DFT results

With r2SCAN, we obtain for CaAu2Al2 [I4/mmm] a worst-axis ρ_0λ of 15.3 ×10⁻¹⁶ Ω m². Calculations on Sr4CaYCu4Co2O14 [C2/m] with r2SCAN+U yield a net spin moment of 0.28 Bohr magnetons per atom. With r2SCAN, we obtain for Sr2ZnGa3Al4 [P-4m2] a modulus of rigidity (G) of 35.0 GPa, an elastic modulus (E) of 88.0 GPa, a Poisson's ratio of 0.26, a volumetric mass density of 4.42 g cm⁻³, an incompressibility K of 60.1 GPa and a Ranganathan–Ostoja-Starzewski anisotropy index of 0.15. Calculations on Ga8Cu3Pd2 [Cmmm, #65] with r2SCAN yield an imaginary part of the interband dielectric function at 0.5 eV of 93, an imaginary part of the interband dielectric function at 0.75 eV of 59, an imaginary part of the interband dielectric function at 1 eV of 36, an imaginary part of the interband dielectric function at 1.25 eV of 25, an imaginary part of the interband dielectric function at 1.5 eV of 21 and an imaginary part of the interband dielectric function at 2 eV of 23. With r2SCAN, we obtain for AuAg5Pd6 [C2/m, #12] a mean atomic volume of 16.0 Å^3/atom. With TM, we obtain for CuZrSi [Pnma, #62] (remark: doubtful: it includes the strain energy of another functional's geometry) a ΔH_f of -0.77 eV/atom. With r2SCAN, we obtain for Cu4Gd4Cs2S9 [C2/m, #12] an energy offset ΔE to the next same-spin valence band of 0.03 eV. Calculations on Pd3NiTi3As4 [Pm, #6] with r2SCAN yield an elastic constant C46 of -1.2 GPa. Calculations on Ba2ZrMoO6 [P4/mmm] with HSE06 yield a net spin moment of 0.00 Bohr magnetons per atom. Calculations on HgRbIF2 [P21/m, #11] with r2SCAN+rVV10 yield a ΔH_f of -1.76 eV/atom. Calculations on SmK3F6 [P21/c, #14] with r2SCAN (remark: 4f levels left out) yield a ΔE_hull of 50 meV atom⁻¹ and a volumetric mass density of 3.33 g cm⁻³. Calculations on Ga5Pt2La4 [P2/m, #10] with r2SCAN yield a hyperbolic bandwidth of 0.00 eV and a mean imaginary part of the interband dielectric function from 800 to 2500 nm of 47. With r2SCAN, we obtain for the (001) facet of Zr2MnSe4 [C2/m, #12] (top layer Se, then Zr) an E_surf of 0.38 J m-2. With first-order quasi-harmonic phonons in HSE06 (with r2SCAN's k-mesh correction), we obtain for Zn5Cu6Mg [P-3m1, #164] a degree of cancellation of the positive part of the thermal expansion by negative-γ phonon modes at room temperature with the HSE06 hybrid functional of 0.00 %. Calculations on melt-quenched amorphous silicon strontium oxynitride (Si0.83Sr0.17O0.452N0.918) with r2SCAN+rVV10 (remark: a learned potential made the glass; this method failed its lab check; its conductivities tend to be low) yield an Allen-Feldman thermal conductivity at 600 K of 1.14 W/mK. Calculations on In2Rh6C [Fm-3m, #225] with r2SCAN yield a plasma frequency ω_p of 4.38 eV, an rms band velocity at the Fermi level of 3.89 ×10⁵ m/s and a bulk resistivity × electron mean free path of 10.6 ×10⁻¹⁶ Ω m².